Calculated properties

Crystal; Symmetry; System; Method; Remark; Result
monoclinic SrMgGe2O6; C2/c, monoclinic; positive charge carriers (holes); r2SCAN+SOC; The holes are so heavy that they may hop rather than move in bands, which the calculation assumes; "Seebeck coefficient at 900 K (doping 1e+18 per cm³) 853 μV/K; Seebeck coefficient at 900 K (doping 1e+19 per cm³) 655 μV/K; Seebeck coefficient at 900 K (doping 1e+20 per cm³) 457 μV/K; Seebeck coefficient at 900 K (doping 1e+21 per cm³) 258 μV/K"
tetragonal Ag2GaBO4; I-4, tetragonal; positive charge carriers (holes); r2SCAN+SOC; The undoped crystal's own electrons and holes change the coefficient by 10 μV/K or more up to 10¹⁸ per cm³ at 600 K and up to 10¹⁹ at 900 K, and the second set's often at heavier doping and lower temperature too. Those values, of which some even have their sign reversed, hang on the gap, and on giving electrons and holes the same relaxation time. r2SCAN usually makes a gap too narrow. HSE06 gives these bands a gap of 2.03 eV; "Seebeck coefficient at 900 K (doping 1e+18 per cm³) -382 μV/K; Seebeck coefficient at 900 K (doping 1e+19 per cm³) 348 μV/K; Seebeck coefficient at 900 K (doping 1e+20 per cm³) 473 μV/K; Seebeck coefficient at 900 K (doping 1e+21 per cm³) 278 μV/K"
tetragonal Ba3GeO5; I4/mcm, tetragonal; conduction-band electrons; HSE06+SOC; -; "Seebeck coefficient at 900 K (doping 1e+18 per cm³) -587 μV/K; Seebeck coefficient at 900 K (doping 1e+19 per cm³) -393 μV/K; Seebeck coefficient at 900 K (doping 1e+20 per cm³) -224 μV/K; Seebeck coefficient at 900 K (doping 1e+21 per cm³) -119 μV/K"
CuTaF6; R-3; electrons; r2SCAN+SOC; "The undoped crystal's own electrons and holes change the coefficient by 10 μV/K or more up to 10¹⁹ per cm³ at 900 K, and the second set's often at heavier doping and lower temperature too. Those values, of which some even have their sign reversed, hang on the gap, and on giving electrons and holes the same relaxation time. r2SCAN usually makes a gap too narrow. HSE06 gives these bands a gap of 2.69 eV; The electrons are so heavy that they may hop rather than move in bands, which the calculation assumes"; "Seebeck coefficient at 900 K (doping 1e+18 per cm³) 132 μV/K; Seebeck coefficient at 900 K (doping 1e+19 per cm³) -448 μV/K; Seebeck coefficient at 900 K (doping 1e+20 per cm³) -493 μV/K; Seebeck coefficient at 900 K (doping 1e+21 per cm³) -296 μV/K"
rhombohedral Y3Ag3SnS8; R-3m, rhombohedral; conduction-band electrons; HSE06+SOC; -; "Seebeck coefficient at 900 K (doping 1e+18 per cm³) -545 μV/K; Seebeck coefficient at 900 K (doping 1e+19 per cm³) -380 μV/K; Seebeck coefficient at 900 K (doping 1e+20 per cm³) -194 μV/K"
monoclinic barium dititanate; C2, monoclinic; conduction-band electrons; HSE06+SOC; -; "Seebeck coefficient at 900 K (doping 1e+18 per cm³) -661 μV/K; Seebeck coefficient at 900 K (doping 1e+19 per cm³) -463 μV/K; Seebeck coefficient at 900 K (doping 1e+20 per cm³) -268 μV/K; Seebeck coefficient at 900 K (doping 1e+21 per cm³) -101 μV/K"
D022 niobium trialuminide; I4/mmm, tetragonal; conduction-band electrons; r2SCAN+SOC; The undoped crystal's own electrons and holes change the coefficient by 10 μV/K or more up to 10²⁰ per cm³ at 300 K, up to 10²⁰ at 600 K and up to 10²¹ at 900 K, and the second set's often at heavier doping and lower temperature too. Those values, of which some even have their sign reversed, hang on the overlap, and on giving electrons and holes the same relaxation time. HSE06 gives these bands no gap; "Seebeck coefficient at 900 K (doping 1e+18 per cm³) 19 μV/K; Seebeck coefficient at 900 K (doping 1e+19 per cm³) 18 μV/K; Seebeck coefficient at 900 K (doping 1e+20 per cm³) 14 μV/K; Seebeck coefficient at 900 K (doping 1e+21 per cm³) -30 μV/K"
Na2GeO3; Cmc21; electrons; r2SCAN+SOC; -; "Seebeck coefficient at 900 K (doping 1e+18 per cm³) -530 μV/K; Seebeck coefficient at 900 K (doping 1e+19 per cm³) -334 μV/K; Seebeck coefficient at 900 K (doping 1e+20 per cm³) -153 μV/K"
rhombohedral ordered MgSe0.75S0.25; R3m, rhombohedral; conduction-band electrons; r2SCAN+SOC; -; "Seebeck coefficient at 900 K (doping 1e+18 per cm³) -462 μV/K; Seebeck coefficient at 900 K (doping 1e+19 per cm³) -270 μV/K; Seebeck coefficient at 900 K (doping 1e+20 per cm³) -128 μV/K"
hexagonal sodium diselenide; P63/mmc, hexagonal; positive charge carriers (holes); HSE06+SOC; -; "Seebeck coefficient at 900 K (doping 1e+18 per cm³) 741 μV/K; Seebeck coefficient at 900 K (doping 1e+19 per cm³) 547 μV/K; Seebeck coefficient at 900 K (doping 1e+20 per cm³) 354 μV/K; Seebeck coefficient at 900 K (doping 1e+21 per cm³) 180 μV/K"
Ca2AlF7; Pnma; electrons; HSE06+SOC; -; "Seebeck coefficient at 900 K (doping 1e+18 per cm³) -568 μV/K; Seebeck coefficient at 900 K (doping 1e+19 per cm³) -371 μV/K; Seebeck coefficient at 900 K (doping 1e+20 per cm³) -184 μV/K"
monoclinic C5H4Cl2Cu3N3; P21/m, monoclinic; conduction-band electrons; HSE06+SOC; -; "Seebeck coefficient at 900 K (doping 1e+18 per cm³) -730 μV/K; Seebeck coefficient at 900 K (doping 1e+19 per cm³) -532 μV/K; Seebeck coefficient at 900 K (doping 1e+20 per cm³) -334 μV/K; Seebeck coefficient at 900 K (doping 1e+21 per cm³) -137 μV/K"
tetragonal Zn2SnGeP4; I-4, tetragonal; conduction-band electrons; r2SCAN+SOC; -; "Seebeck coefficient at 900 K (doping 1e+18 per cm³) -678 μV/K; Seebeck coefficient at 900 K (doping 1e+19 per cm³) -482 μV/K; Seebeck coefficient at 900 K (doping 1e+20 per cm³) -298 μV/K; Seebeck coefficient at 900 K (doping 1e+21 per cm³) -149 μV/K"
trigonal Ge3TeSe2; P3m1, trigonal; positive charge carriers (holes); r2SCAN+SOC; The undoped crystal's own electrons and holes change the coefficient by 10 μV/K or more up to 10¹⁸ per cm³ at 600 K and up to 10¹⁹ at 900 K, and the second set's often at heavier doping and lower temperature too. Those values, of which some even have their sign reversed, hang on the gap, and on giving electrons and holes the same relaxation time. r2SCAN usually makes a gap too narrow. HSE06 gives these bands a gap of 0.55 eV; "Seebeck coefficient at 900 K (doping 1e+18 per cm³) -48 μV/K; Seebeck coefficient at 900 K (doping 1e+19 per cm³) 188 μV/K; Seebeck coefficient at 900 K (doping 1e+20 per cm³) 252 μV/K; Seebeck coefficient at 900 K (doping 1e+21 per cm³) 105 μV/K"
NZP-type calcium zirconium phosphate; -; conduction-band electrons; HSE06+SOC; The electrons are so heavy that they may hop rather than move in bands, which the calculation assumes; "Seebeck coefficient at 900 K (doping 1e+18 per cm³) -787 μV/K; Seebeck coefficient at 900 K (doping 1e+19 per cm³) -588 μV/K; Seebeck coefficient at 900 K (doping 1e+20 per cm³) -390 μV/K; Seebeck coefficient at 900 K (doping 1e+21 per cm³) -188 μV/K"
trigonal ScAl2F9; P-3m1, trigonal; conduction-band electrons; HSE06+SOC; The electrons are so heavy that they may hop rather than move in bands, which the calculation assumes; "Seebeck coefficient at 900 K (doping 1e+18 per cm³) -907 μV/K; Seebeck coefficient at 900 K (doping 1e+19 per cm³) -709 μV/K; Seebeck coefficient at 900 K (doping 1e+20 per cm³) -510 μV/K; Seebeck coefficient at 900 K (doping 1e+21 per cm³) -310 μV/K"
FeSi-type PtGa; -; positive charge carriers (holes); HSE06+SOC; -; "Seebeck coefficient at 900 K (doping 1e+18 per cm³) 38 μV/K; Seebeck coefficient at 900 K (doping 1e+19 per cm³) 38 μV/K; Seebeck coefficient at 900 K (doping 1e+20 per cm³) 38 μV/K; Seebeck coefficient at 900 K (doping 1e+21 per cm³) 40 μV/K"
tetragonal potassium tetrabromoplatinate(II); P4/mmm, tetragonal; positive charge carriers (holes); HSE06+SOC; -; "Seebeck coefficient at 900 K (doping 1e+18 per cm³) 773 μV/K; Seebeck coefficient at 900 K (doping 1e+19 per cm³) 575 μV/K; Seebeck coefficient at 900 K (doping 1e+20 per cm³) 377 μV/K; Seebeck coefficient at 900 K (doping 1e+21 per cm³) 182 μV/K"
triclinic SrGe2O5; P-1, triclinic; positive charge carriers (holes); r2SCAN+SOC; -; "Seebeck coefficient at 900 K (doping 1e+18 per cm³) 806 μV/K; Seebeck coefficient at 900 K (doping 1e+19 per cm³) 608 μV/K; Seebeck coefficient at 900 K (doping 1e+20 per cm³) 409 μV/K; Seebeck coefficient at 900 K (doping 1e+21 per cm³) 209 μV/K"
Cu2HgGeSeS3; Cm; holes; r2SCAN+SOC; The undoped crystal's own electrons and holes change the coefficient by 10 μV/K or more up to 10¹⁸ per cm³ at 300 K, up to 10¹⁹ at 600 K and up to 10²⁰ at 900 K, and the second set's often at heavier doping and lower temperature too. Those values, of which some even have their sign reversed, hang on the gap, and on giving electrons and holes the same relaxation time. r2SCAN usually makes a gap too narrow. HSE06 gives these bands a gap of 0.95 eV; "Seebeck coefficient at 900 K (doping 1e+18 per cm³) -88 μV/K; Seebeck coefficient at 900 K (doping 1e+19 per cm³) -6 μV/K; Seebeck coefficient at 900 K (doping 1e+20 per cm³) 308 μV/K; Seebeck coefficient at 900 K (doping 1e+21 per cm³) 174 μV/K"
monoclinic aluminum niobate; -; positive charge carriers (holes); HSE06+SOC; The holes are so heavy that they may hop rather than move in bands, which the calculation assumes; "Seebeck coefficient at 900 K (doping 1e+18 per cm³) 879 μV/K; Seebeck coefficient at 900 K (doping 1e+19 per cm³) 681 μV/K; Seebeck coefficient at 900 K (doping 1e+20 per cm³) 482 μV/K; Seebeck coefficient at 900 K (doping 1e+21 per cm³) 284 μV/K"
tetragonal perovskite strontium stannate; -; conduction-band electrons; r2SCAN+SOC; -; "Seebeck coefficient at 900 K (doping 1e+18 per cm³) -485 μV/K; Seebeck coefficient at 900 K (doping 1e+19 per cm³) -290 μV/K; Seebeck coefficient at 900 K (doping 1e+20 per cm³) -119 μV/K"
rocksalt sodium chloride; -; conduction-band electrons; HSE06+SOC; -; "Seebeck coefficient at 900 K (doping 1e+18 per cm³) -518 μV/K; Seebeck coefficient at 900 K (doping 1e+19 per cm³) -322 μV/K; Seebeck coefficient at 900 K (doping 1e+20 per cm³) -143 μV/K"
α-quartz germanium dioxide; -; positive charge carriers (holes); HSE06+SOC; The holes are so heavy that they may hop rather than move in bands, which the calculation assumes; "Seebeck coefficient at 900 K (doping 1e+18 per cm³) 914 μV/K; Seebeck coefficient at 900 K (doping 1e+19 per cm³) 716 μV/K; Seebeck coefficient at 900 K (doping 1e+20 per cm³) 517 μV/K; Seebeck coefficient at 900 K (doping 1e+21 per cm³) 319 μV/K"
tetragonal Ba(OH)Br·2H2O; P4/nmm, tetragonal; positive charge carriers (holes); r2SCAN+SOC; -; "Seebeck coefficient at 900 K (doping 1e+18 per cm³) 844 μV/K; Seebeck coefficient at 900 K (doping 1e+19 per cm³) 645 μV/K; Seebeck coefficient at 900 K (doping 1e+20 per cm³) 447 μV/K; Seebeck coefficient at 900 K (doping 1e+21 per cm³) 252 μV/K"
tetragonal Ag2MgGeS4; I-4, tetragonal; conduction-band electrons; HSE06+SOC; -; "Seebeck coefficient at 900 K (doping 1e+18 per cm³) -456 μV/K; Seebeck coefficient at 900 K (doping 1e+19 per cm³) -263 μV/K; Seebeck coefficient at 900 K (doping 1e+20 per cm³) -109 μV/K"
tetragonal ordered Hg0.5Cd0.5S; P-4m2, tetragonal; conduction-band electrons; HSE06+SOC; -; "Seebeck coefficient at 900 K (doping 1e+18 per cm³) -373 μV/K; Seebeck coefficient at 900 K (doping 1e+19 per cm³) -189 μV/K; Seebeck coefficient at 900 K (doping 1e+20 per cm³) -67 μV/K"
triclinic Ba2As6O11; P1, triclinic; positive charge carriers (holes); HSE06+SOC; -; "Seebeck coefficient at 900 K (doping 1e+18 per cm³) 755 μV/K; Seebeck coefficient at 900 K (doping 1e+19 per cm³) 556 μV/K; Seebeck coefficient at 900 K (doping 1e+20 per cm³) 358 μV/K; Seebeck coefficient at 900 K (doping 1e+21 per cm³) 158 μV/K"
orthorhombic MgOs3B4; Cmcm, orthorhombic; conduction-band electrons; r2SCAN+SOC; The undoped crystal's own electrons and holes change the coefficient by 10 μV/K or more up to 10²¹ per cm³ at 300 K, up to 10²¹ at 600 K and up to 10²¹ at 900 K, and the second set's often at heavier doping and lower temperature too. Those values, of which some even have their sign reversed, hang on the overlap, and on giving electrons and holes the same relaxation time. r2SCAN can close a real gap. HSE06 gives these bands no gap; "Seebeck coefficient at 900 K (doping 1e+20 per cm³) 1 μV/K; Seebeck coefficient at 900 K (doping 1e+21 per cm³) 5 μV/K"
trigonal SrBiSbO6; P-31c, trigonal; conduction-band electrons; HSE06+SOC; -; "Seebeck coefficient at 900 K (doping 1e+18 per cm³) -550 μV/K; Seebeck coefficient at 900 K (doping 1e+19 per cm³) -353 μV/K; Seebeck coefficient at 900 K (doping 1e+20 per cm³) -171 μV/K"
orthorhombic Cu3TaTe2Se2; Cmm2, orthorhombic; positive charge carriers (holes); HSE06+SOC; -; "Seebeck coefficient at 900 K (doping 1e+18 per cm³) 572 μV/K; Seebeck coefficient at 900 K (doping 1e+19 per cm³) 377 μV/K; Seebeck coefficient at 900 K (doping 1e+20 per cm³) 206 μV/K; Seebeck coefficient at 900 K (doping 1e+21 per cm³) 112 μV/K"
tetragonal lithium calcium silicate; I-42m, tetragonal; conduction-band electrons; r2SCAN+SOC; -; "Seebeck coefficient at 900 K (doping 1e+18 per cm³) -552 μV/K; Seebeck coefficient at 900 K (doping 1e+19 per cm³) -356 μV/K; Seebeck coefficient at 900 K (doping 1e+20 per cm³) -172 μV/K; Seebeck coefficient at 900 K (doping 1e+21 per cm³) -83 μV/K"